Calculations on the Zr6FeAl2/AlN (000-1) interface with DFT-r2SCAN yield an interfacial energy per unit area (γ_int) of 1.68 J/m².

With DFT-r2SCAN, we obtain for La2AlSi2 (P4/mbm) a magnitude of e²qQ/h at the Al site of 6.10 MHz, a frequency of the uppermost Al NQR line of 1.83 MHz, a V_zz(Si) of -3.98 ×10²¹ V/m² and a η_Q(Si) of 0.09.

With DFT-r2SCAN, we obtain for the Ti-Ir-Ga compound Ti8Ir2Ga (C2/m, no. 12) a density of states at the Fermi level with spin-orbit coupling of 0.66 per eV per atom.

With DFT-HSE06, we obtain for WTeSe (P-3m1) a computed lowest direct bandgap of 0.84 eV.

With DFT-r2SCAN, we obtain for the Nb-Fe-Ir-Ni compound NbFeIrNi (Pmmm, no. 47) (↑↑↓ spin order) a net spin moment of 0.18 Bohr magnetons per atom.

Calculations on Ba2As2O7 (P-1, no. 2) with DFT-HSE06 yield a computed energy band gap of 5.59 eV.

With DFT-r2SCAN, we obtain for the Tb-Ni-Al compound TbNiAl2 (Cmcm, no. 63) an unscreened plasma energy ħω_pl of 3.9 eV, a root mean square electron velocity on the Fermi surface of 0.51 ×10⁶ m/s, a logarithmic moment ω_ln of the Eliashberg function of 18 meV, a coupling-weighted RMS phonon energy of 24 meV, an EPC constant λ × second moment of the phonon energy ⟨ω²⟩ of 150 meV² and a phonon energy at which the cumulative electron-phonon coupling λ(ω) reaches half its total of 19 meV.

Calculations on double perovskite Ba2MnReO6 with DFT-r2SCAN yield an enthalpy of formation of -2.51 eV per atom.

Calculations on PtTa2S4Se2 (C2/m, no. 12) with DFT-r2SCAN (remark: doubtful: it includes the strain energy of another functional's geometry) yield an enthalpy of formation of -0.94 eV per atom.

With DFT-r2SCAN, we obtain for FeRuRhGa (F-43m) a local magnetic moment on Fe of 3.31 Bohr magnetons, a local magnetic moment on Ru of 0.55 Bohr magnetons and a local magnetic moment on Rh of 0.46 Bohr magnetons.

Calculations on the zirconium germanide Zr20Ge13 (P2/m, no. 10) with DFT-r2SCAN yield a ⟨q_Bader⟩(Zr) of 1.18 e and a ⟨q_Bader⟩(Ge) of -1.81 e.

Calculations on CrTeS (P3m1, no. 156) (at 600 kelvin) with r2SCAN+rVV10 (remark: metallic, and in good metals electrons carry most of the heat; the lattice part leaves out scattering by electrons, so may be too high) yield a κ_lat (a axis) of 3.1 W m-1 K-1, a LTC along the b-axis of 3.1 W m-1 K-1 and a c-axis lattice thermal conductivity of 0.62 W m-1 K-1.

Calculations on amorphous Hf49Ta23Mg17Al11 oxide with r2SCAN+rVV10 (remark: a learned potential made the glass; this method failed its lab check; its conductivities tend to be low) yield a k_AF (T = 600 K) of 0.955 W m-1 K-1.

With r2SCAN shifted to the HSE06 gap, we obtain for La3AgGeS7 (P6_3, no. 173) a threshold energy for direct absorption of 1 per micrometer of 3.23 eV, a computed absorption onset relative to the band gap of 0.41 eV, a threshold energy for direct absorption of 10 per micrometer of 3.63 eV, a 589 nm absorption coefficient due to k-conserving transitions of 0.00 per μm and a maximum theoretical PV efficiency for a 0.5-micrometer-thick absorber (direct absorption only) of 2.8 %.

Calculations on SrLaMgRuO6 (Pc) (at 300 K) with DFT-r2SCAN yield an a-axis κ_ph within one 100 nm crystallite of 2.4 W m-1 K-1, a phonon thermal conductivity in the b direction inside one 100 nm grain of 2.2 W m-1 K-1 and an intragrain lattice thermal conductivity along c for a grain size of 100 nm of 2.4 W m-1 K-1.

With r2SCAN+rVV10, we obtain for ordered Mg0.5Cd0.5Se (Pc, no. 7) a ratio of bulk to shear moduli (K/G) of 2.86, a longitudinal wave speed c_L of 3.79 km/s, a shear wave velocity of 1.85 km/s, an average sound speed v_avg of 2.08 km/s, a Θ_D of 209 K and a theoretical minimum κ_L of 0.48 W m-1 K-1.